strontium gallium tantalate in I4/m, Si_Ga, defect formation energy minimized over growth conditions / r2SCAN with HSE06 band edges (remark: further charges may be stable) / defect formation energy at mid-gap 0.47 eV
strontium niobium oxynitride in Ima2, mobile holes (h⁺) / HSE06+SOC / maximum PF/τ at room temperature 24 ×10¹⁰ W/(m K² s) / maximum PF/τ at 600 K 49 ×10¹⁰ W/(m K² s) / maximum PF/τ at 900 K 64 ×10¹⁰ W/(m K² s)
Y5Sb4Te in Immm / r2SCAN+rVV10 / density of states at the Fermi energy including spin-orbit interaction 0.21 per eV per atom
PrTeCl in P4/nmm / r2SCAN+rVV10 and r2SCAN / electron–LO-phonon coupling constant αe 0.955 / polaron binding energy for electrons 22 meV / electron polaron mass 0.46 mₑ / valence-band Fröhlich constant 1.07 / binding energy of the hole polaron 26 meV / polaron-renormalized hole effective mass 0.53 mₑ